First-principles data

When Ag$_5$Zn [R$\bar{3}$c] is calculated with r²SCAN, the average QTAIM charge of Ag is -0.06 e and the average QTAIM charge of Zn is 0.32 e.
When K$_2$MnBr$_6$ [P2$_1$/c] is calculated with r²SCAN+U+rVV10, the average QTAIM charge of K is 0.87 e, the average QTAIM charge of Mn is 1.43 e and the average QTAIM charge of Br is -0.53 e.
When RbLi₆(BO₃)₂F [Pnma] is calculated with r²SCAN, the average QTAIM charge of Rb is 0.88 e, the average QTAIM charge of Li is 0.89 e, the average QTAIM charge of B is 2.40 e, the average QTAIM charge of O is -1.69 e and the average QTAIM charge of F is -0.90 e.
We ran r²SCAN on Ca$_2$Pd$_2$Au [C2/c] and found that its average QTAIM charge of Ca is 1.38 e, its average QTAIM charge of Pd is -0.88 e and its average QTAIM charge of Au is -1.00 e.
We ran r²SCAN on ScNbP [Pnma] and found that its average QTAIM charge of Sc is 1.47 e, its average QTAIM charge of Nb is 0.35 e and its average QTAIM charge of P is -1.82 e.
When Zr$_2$Se$_2$S [C2/c] is calculated with r²SCAN, the average QTAIM charge of Zr is 1.85 e, the average QTAIM charge of Se is -1.18 e and the average QTAIM charge of S is -1.34 e.
When Ag$_2$Au$_3$In$_2$ [C2/m] is calculated with r²SCAN, the average QTAIM charge of Ag is 0.09 e, the average QTAIM charge of Au is -0.48 e and the average QTAIM charge of In is 0.63 e.
When InZr4Te8 [R-3m] is calculated with r²SCAN+rVV10, the average QTAIM charge of In is 0.71 e, the average QTAIM charge of Zr is 1.72 e and the average QTAIM charge of Te is -0.95 e.
When Rb$_2$Ni(H$_2$P$_2$O$_7$)$_2$·2H$_2$O [P$\bar{1}$] is calculated with r²SCAN+U, the average QTAIM charge of Rb is 0.91 e, the average QTAIM charge of Ni is 1.45 e, the average QTAIM charge of H is 0.66 e, the average QTAIM charge of P is 3.87 e and the average QTAIM charge of O is -1.50 e.
When Ca5Au6Si4 [Cm] is calculated with r²SCAN, the average QTAIM charge of Ca is 1.42 e, the average QTAIM charge of Au is -1.11 e and the average QTAIM charge of Si is -0.11 e.
We ran r²SCAN on Rh$_5$PtGa$_4$ [P4/mmm] and found that its average QTAIM charge of Rh is -0.51 e, its average QTAIM charge of Pt is -0.26 e and its average QTAIM charge of Ga is 0.70 e.
When CuU2Si2O10(OH)2·6H2O [P-1] is calculated with r²SCAN+U, the average QTAIM charge of Cu is 1.33 e, the average QTAIM charge of U is 3.10 e, the average QTAIM charge of H is 0.64 e, the average QTAIM charge of Si is 3.32 e and the average QTAIM charge of O is -1.29 e.
We ran r²SCAN on Pd$_6$Cu$_5$Sb [Cmmm] and found that its average QTAIM charge of Pd is -0.30 e, its average QTAIM charge of Cu is 0.23 e and its average QTAIM charge of Sb is 0.66 e.
We ran r²SCAN on ordered Ba$_{0.5}$Sr$_{1.5}$Pb [Pmc2$_1$] and found that its average QTAIM charge of Ba is 1.14 e, its average QTAIM charge of Sr is 1.27 e and its average QTAIM charge of Pb is -2.47 e.
We ran r²SCAN on Mg$_2$ZnAl [Pmmm] and found that its average QTAIM charge of Mg is 1.49 e, its average QTAIM charge of Zn is -1.53 e and its average QTAIM charge of Al is -1.45 e.
When TlBiPa$_2$O$_8$ [I$\bar{4}$] is calculated with r²SCAN, the average QTAIM charge of Tl is 1.68 e, the average QTAIM charge of Bi is 2.07 e, the average QTAIM charge of Pa is 3.00 e and the average QTAIM charge of O is -1.22 e.
When Ca$_3$SiAs$_4$ [Pnma] is calculated with r²SCAN, the average QTAIM charge of Ca is 1.44 e, the average QTAIM charge of Si is 1.19 e and the average QTAIM charge of As is -1.38 e.
When Au$_6$In [R$\bar{3}$] is calculated with r²SCAN, the average QTAIM charge of Au is -0.12 e and the average QTAIM charge of In is 0.73 e.
We ran r²SCAN on VFePd$_6$ [P4/mmm] and found that its average QTAIM charge of V is 1.29 e, its average QTAIM charge of Fe is 0.83 e and its average QTAIM charge of Pd is -0.35 e.
When ordered Rb$_{0.5}$K$_{0.5}$TlI$_4$ [I$\bar{4}$] is calculated with r²SCAN+rVV10, the average QTAIM charge of Rb is 0.83 e, the average QTAIM charge of K is 0.84 e, the average QTAIM charge of Tl is 0.82 e and the average QTAIM charge of I is -0.41 e.
We ran r²SCAN on HfGe [Cmcm] and found that its average QTAIM charge of Hf is 1.38 e and its average QTAIM charge of Ge is -1.38 e.
When La2NiSi [R3m] is calculated with r²SCAN, the average QTAIM charge of La is 0.98 e, the average QTAIM charge of Ni is -0.93 e and the average QTAIM charge of Si is -1.01 e.
When K$_2$Hf(AsO$_4$)$_2$ [P$\bar{3}$] is calculated with r²SCAN, the average QTAIM charge of K is 0.89 e, the average QTAIM charge of Hf is 2.82 e, the average QTAIM charge of As is 2.85 e and the average QTAIM charge of O is -1.29 e.
We ran r²SCAN+U+rVV10 on Na$_2$CrSnBr$_6$ [P1] and found that its average QTAIM charge of Na is 0.87 e, its average QTAIM charge of Cr is 1.29 e, its average QTAIM charge of Sn is 1.20 e and its average QTAIM charge of Br is -0.71 e.
We ran r²SCAN+rVV10 on C$_{27}$H$_{18}$Br$_2$ [C2] and found that its average QTAIM charge of C is -0.03 e, its average QTAIM charge of H is 0.06 e and its average QTAIM charge of Br is -0.10 e.
When Fr3O4At [Imm2] is calculated with r²SCAN+rVV10, the average QTAIM charge of Fr is 0.85 e, the average QTAIM charge of O is -1.24 e and the average QTAIM charge of At is 2.40 e.
When Rb2PdPu3O12 [R-3] is calculated with r²SCAN+U, the average QTAIM charge of Rb is 0.93 e, the average QTAIM charge of Pd is 1.60 e, the average QTAIM charge of Pu is 2.70 e and the average QTAIM charge of O is -0.96 e.
When Zr2RhSi [Amm2] is calculated with r²SCAN, the average QTAIM charge of Zr is 1.54 e, the average QTAIM charge of Rh is -1.75 e and the average QTAIM charge of Si is -1.32 e.
We ran r²SCAN on Sr$_2$RhAg$_3$Sn$_4$ [P$\bar{4}$m2] and found that its average QTAIM charge of Sr is 1.43 e, its average QTAIM charge of Rh is -0.84 e, its average QTAIM charge of Ag is -0.57 e and its average QTAIM charge of Sn is -0.08 e.
We ran r²SCAN+U on Ca2ZrVO6 [C2/m] and found that its average QTAIM charge of Ca is 1.61 e, its average QTAIM charge of Zr is 2.61 e, its average QTAIM charge of V is 2.25 e and its average QTAIM charge of O is -1.35 e.
We ran r²SCAN+rVV10 on Sr$_2$RhN [P4/mmm] and found that its average QTAIM charge of Sr is 1.19 e, its average QTAIM charge of Rh is -0.84 e and its average QTAIM charge of N is -1.39 e.
We ran r²SCAN on Y$_5$ScRh$_6$ [Cmmm] and found that its average QTAIM charge of Y is 1.61 e, its average QTAIM charge of Sc is 1.58 e and its average QTAIM charge of Rh is -1.60 e.